InPS₄ (I4̄) | r2SCAN+rVV10 | minimum eigenvalue of the hole effective-mass tensor 0.74 m₀ | effective hole mass m_h* along the direction of largest mass 1.16 m₀ | energy separation between the VBM and the opposite-spin valence band edge 0.00 eV | VB1–VB2 splitting at the VBM 0.56 eV